Formula	Space group	Method	Magnetic moment per atom [Bohr magnetons per atom]
KMnTe2	I-4m2	r2SCAN	1.0
Pb2Au	P63mc, no. 186	r2SCAN+rVV10	0.0
SnBaP2S6	P21, no. 4	r2SCAN+rVV10	0.0
LiRbS	P4/nmm, no. 129	r2SCAN	0.0
CeH2P2O6	P-3m1, no. 164	r2SCAN+rVV10	0.0
Cu4SiS4	P21/c, no. 14	r2SCAN	0.0
LiMoSiAs	P4/nmm	r2SCAN	0.0
Co5S4Br2	P-4m2, no. 115	r2SCAN+rVV10	0.0